Computed values

r2SCAN meta-GGA gives Sr2MgCu4Sn3 [P-4m2] a density of 6.16 g/cm³.
r²SCAN with HSE06 band edges predicts that the Ti_Ta defect in LiTa3O8 [C2/c] (Wyckoff position 8f (0.24, 0.09, 0.75)) has a zero phonon line (electron capture at charge 0) of 4.02 eV, a relaxation energy (electron capture at charge 0) of 1.07 eV, a mean phonon energy (electron capture at charge 0) of 63 meV, a lower bound on the Huang Rhys factor (electron capture at charge 0) of 17.0, a classical barrier to nonradiative capture (electron capture at charge 0) of 2.05 eV and an emission peak if radiative (electron capture at charge 0) of 2.96 eV.
r2SCAN meta-GGA predicts that Cu2HfTeSe2 [C2/m] has a shear modulus of 23.0 GPa, a Young's modulus of 58.8 GPa, a Poisson ratio of 0.28, a density of 7.07 g/cm³, a hydrostatic bulk modulus of 40.4 GPa and a universal anisotropy index of 0.69.
HSE06 hybrid DFT predicts that a (112)-oriented surface of GaVO4 [Cmcm] (2 O termination above O, from the bulk band edges) has a surface electron affinity of 4.40 eV.
HSE06+SOC gives SrMg2Bi2 [P-3m1] a undoped Seebeck coefficient (a, 300 K) of -606 μV/K, a undoped Seebeck coefficient (a, 600 K) of -272 μV/K, a undoped Seebeck coefficient (a, 900 K) of -195 μV/K, a undoped Seebeck coefficient (c, 300 K) of -597 μV/K, a undoped Seebeck coefficient (c, 600 K) of -23 μV/K and a undoped Seebeck coefficient (c, 900 K) of 120 μV/K.
r²SCAN+rVV10 predicts that Cs2Zn3S4 [Ibam] has a mean on site force constant (Cs) of 34 N/m, a mean on site force constant (Zn) of 104 N/m and a mean on site force constant (S) of 113 N/m.
GGA-PBEsol predicts that Cd3Zn3S2Se4 [Pm] ((001) in-plane biaxial strain of -0.8%) has a volume of 23.8 Å³ per atom.
r2SCAN meta-GGA predicts that AgAs2O6 [C2/c] has a field gradient Vzz (Ag) of 16.2 ×10²¹ V/m², a field gradient's asymmetry (Ag) of 0.23, a field gradient Vzz (As) of -15.1 ×10²¹ V/m², a field gradient's asymmetry (As) of 0.46, a quadrupole coupling size (As) of 114 MHz and a highest NQR line (As) of 58.9 MHz.